Simulation summary

D022 VPd3 (I4/mmm); r2SCAN; S_vib at 50 K: 14.0 J/(mol K); S_vib at 100 K: 47.6 J/(mol K); S_vib at 200 K: 102.8 J/(mol K); S_vib at 298 K: 139.6 J/(mol K); S_vib at 600 K: 207.6 J/(mol K); S_vib at 1000 K: 258.4 J/(mol K)
tetragonal MnFeAl₄ (#123); PBEsol+DMFT at 600 K with a fixed double counting; magnetic-ion character at the poorer band edge in DMFT, set to 0 if gapless or if a wide band determines the gap: 0.00 %; electronic heat capacity coefficient by DMFT: 40.08 mJ/(mol K²)
monoclinic Sc₂S₃ (discandium trisulfide) (#12); r2SCAN; molar heat capacity at constant volume at 50 K: 17.0 J/(mol K); molar heat capacity at constant volume at 100 K: 57.0 J/(mol K); molar heat capacity at constant volume at 200 K: 98.5 J/(mol K); molar heat capacity at constant volume at 298 K: 111.5 J/(mol K); molar heat capacity at constant volume at 600 K: 121.5 J/(mol K); molar heat capacity at constant volume at 1000 K: 123.5 J/(mol K)
tetragonal Ti₃Mo₂Ni (#123); r2SCAN; hull distance: 54 meV per atom; cohesive energy Ec: 5.16 eV atom⁻¹; total DOS at the Fermi energy: 1.03 per eV per atom; γ_band: 14.52 mJ/(mol K²); mass per unit volume: 7.29 g cm⁻³